First-principles data

Formula, Symmetry, Functional, Result
InO3Sc, No. 161, SOGGA, "unit cell volume (hexagonal axes, Z = 6) 364.1 Å³"
O4P4SeTe, No. 12, PBE+D3(BJ), volume of the conventional unit cell 386.2 Å³; number of formula units Z 2